DFT results

La₂IrIn (space group Cmcm, orthorhombic) / DFT-r2SCAN / volume: 29.1 A^3/atom
orthorhombic LaYO₃(110) on hexagonal MoSe₂(0001) / r²SCAN+rVV10 / W_sep: 0.363 J m-2 / d_min (film–substrate): 3.15 Å / interface dipole: -0.795 eV
Ba₈RhPdPt₂ (space group Cmmm, orthorhombic) / DFT-r2SCAN / principal EFG component V_zz at the Rh site: -1.70 ×10²¹ V/m² / electric field gradient asymmetry η at the rhodium nucleus: 0.64 / principal EFG component V_zz at the Pd site: -3.38 ×10²¹ V/m² / electric field gradient asymmetry η at the palladium nucleus: 0.77 / Pd quadrupolar coupling constant C_Q (absolute value): 53.9 MHz / highest ν_NQR(Pd): 14.8 MHz
Sr2CaZn6 (space group P6/mmm) / DFT-r2SCAN / bulk elastic modulus: 40 GPa
In₂Al₄P₃As₃ (space group P3m1, trigonal) / PET-OMAD-S (machine-learned potential) / frequency of the lowest Γ-point optical mode (negative values denote imaginary frequencies): 36.45 cm⁻¹
BaGa₂SiS₆ (space group P1, triclinic) / DFT-r2SCAN (remark: signs depend on the cell's orientation) / piezoelectric stress constant (e11): 0.15 C/m² / piezoelectric stress constant (e12): 0.03 C/m² / piezoelectric stress constant (e13): 0.06 C/m² / piezoelectric stress constant (e14): -0.10 C/m² / piezoelectric stress constant (e15): -0.21 C/m² / piezoelectric stress constant (e16): 0.05 C/m²
KNO₃-IV / DFT-HSE06 / calculated smallest direct gap: 5.49 eV / calculated SOC-corrected band gap: 5.48 eV
Cu₄Zr₇S₁₆ (space group R3m, rhombohedral), P substitutional on S, Wyckoff site 9b, x = 0.17, y = 0.83, z = 0.26 / DFT-HSE06 / (+/0) defect level above the top of the valence band: 0.51 eV / (+/0) defect level below the bottom of the conduction band: 0.58 eV / (0/-) defect level above the top of the valence band: 0.69 eV / (0/-) defect level below the bottom of the conduction band: 0.40 eV
C4H6N10 (space group P21/c) / DFT-HSE06 / calculated E_g: 2.31 eV
MgVP₄O₁₂ (space group C2/c, monoclinic) / DFT-HSE06 / calculated smallest direct gap: 3.89 eV
K₂TcI₂Cl₄ (space group C2/m, monoclinic) / r²SCAN+rVV10 / Tc quadrupolar coupling constant C_Q (absolute value): 11.7 MHz / highest ν_NQR(Tc): 1.94 MHz / principal EFG component V_zz at the I site: 47.9 ×10²¹ V/m² / electric field gradient asymmetry η at the iodine nucleus: 0.01 / I quadrupolar coupling constant C_Q (absolute value): 796 MHz / highest ν_NQR(I): 239 MHz
BaAu₂SnBi (space group I4̄m2, tetragonal) / r²SCAN+rVV10 / imaginary part of the dielectric constant due to interband transitions at 3 eV: 11 / imaginary part of the dielectric constant due to interband transitions at 5 eV: 6.9
Sr₂Pt₄InSb₃ (space group P4̄m2, tetragonal) / DFT-r2SCAN / In quadrupolar coupling constant C_Q (absolute value): 127 MHz / highest ν_NQR(In): 21.2 MHz
NiGeIrO₆ (space group P3̄1c, trigonal) / r²SCAN+U / electron effective mass m*: 2.00 m0
Zr₂RhAl₃ (space group P6₃/mmc, hexagonal) / DFT-r2SCAN / mean ε2 over 800–2500 nm (interband only, no Drude term): 35
Sr₂Pd₃PtIn₄ (space group P4̄m2, tetragonal) / DFT-r2SCAN / DOS at E_F with SOC: 0.48 per eV per atom
BeSnAsP (space group I2₁2₁2₁, orthorhombic), Tb substitutional on Sn, defect formation energy minimized over growth conditions / r²SCAN with HSE06 band edges / formation energy at the VBM for charge state 0: 2.75 eV / formation energy at the VBM for charge state -1: 2.78 eV
ZrAgPdAu (space group Pmmm) / MGGAC / calculated E_g: 0.00 eV
RhTeI (space group P2₁/m, monoclinic) / r²SCAN+rVV10 / effective mass of holes in a direction inclined at 18° to [101̄]: 0.82 m0 / b-axis hole effective mass: 0.85 m0 / hole mass 23° off the ab-plane normal: 1.8 m0
C₃H₉F₆N₃O₂V₂ (space group P222₁, orthorhombic) / r²SCAN+U+rVV10 shifted to the HSE06 gap / a-axis refractive index at 589 nm: 1.52 / n_b(589 nm): 1.61 / n_c(589 nm): 1.72
Y₄Al₂O₉ (space group P2₁/c, monoclinic) / DFT-r2SCAN / magnetization M: 0.00 μB/atom
PbCu₂F₆ (space group C2/m, monoclinic) / DFT-r2SCAN / convex hull distance ΔE_hull: 31 meV/atom / energy of cohesion: 3.82 eV/atom / D_calc: 5.68 g/cm³ / energy of formation including the spin-orbit interaction: -2.009 eV/atom
rocksalt UN / MS2 / E_form: -1.20 eV/atom [lab value: formation enthalpy -1.52 eV/atom (298 K)]
Mg₂HgZn₂Se₅ (space group I4̄m2, tetragonal) / r²SCAN with spin–orbit coupling / undoped a-axis Seebeck coefficient at 900 K: -481 μV/K / undoped c-axis Seebeck coefficient at 900 K: -794 μV/K